Compound & Symmetry & Case & Functional & Computed band-gap energy [eV] \\
\hline
Br6CaInRb & No. 163 & - & r2SCAN+rVV10 & 3.42 \\
(11-20)-oriented CuMgP surface & No. 186 & 7.9 Å film & HSE12s & 1.73 \\
AuCdY4Zn2 & No. 25 & 1 + 1 superlattice & PBEsol & 0.00 \\
Cs2H5In & No. 123 & -1% uniaxial strain along [110] & HSE06 & 2.50 \\
scheelite-type KO4Tc & - & - & LDA & 3.41 \\
GeSe2Sr & No. 9 & - & HSE06 & 2.09 \\
BaHg2 & No. 74 & - & LDA & 0.00 \\
Fe2Pt2Pd5 & C2/m & (010) surface, 7.6 Å film & HISS & 0.00 \\